CsRaInTe3 (space group Cmcm, no. 63) / GGA-PBE / total moment μ_tot 0.00 μB per formula unit
2-MnP4 / PBE+U / total moment μ_tot 4.41 μB per formula unit
CsCu4As2 (space group R-3m) / r2SCAN+rVV10 / total moment μ_tot 0.00 μB per formula unit
CuHfNSe (space group R-3m, no. 166) / HSE06 / total moment μ_tot 0.00 μB per formula unit